Computed values

Formula, Space group, Method, Volume [Å³/atom]
Ni₉ZnGa₈, No. 162, DFT-r2SCAN, 11.9
Cs₂SiCl₅Br, No. 107, DFT-r2SCAN, 31.0
Ga₂Al₂PSb₃, No. 42, revPBE0+SOC, 27.0
CaYAgIn, F-43m, DFT-r2SCAN, 25.8